Formula & Symmetry & Theory & Energy above hull (E$_{hull}$) [meV per atom] & Cohesive energy [eV/atom] & DOS at the Fermi level [per eV per atom] & Unrenormalised electronic heat capacity coefficient [mJ/(mol K²)] & Calculated density [g/cm3] \\
\hline
GaZn$_4$Pd$_3$Sr$_2$ & P$\bar{4}$m2, No. 115 & DFT-r2SCAN & 60 & 2.98 & 0.44 & 10.3 & 6.90 \\
Zn$_{12}$Rh$_5$Sr$_2$ & R$\bar{3}$m, No. 166 & DFT-r2SCAN & 66 & 2.89 & 0.67 & 30.0 & 7.80 \\